DFT results

Crystal  Space group  Method  Total magnetic moment per formula unit [μB]
Mg2ZnTe3  Imm2, no. 44  r²SCAN+rVV10  0.00
Sr3Mn4Ni2P6  I4/mmm, no. 139  r2SCAN meta-GGA  0.00
MnAlSi  P4/nmm, no. 129  DFT (PBEsol)  0.00
CsBaSb  Pnma, no. 62  r²SCAN+rVV10  0.00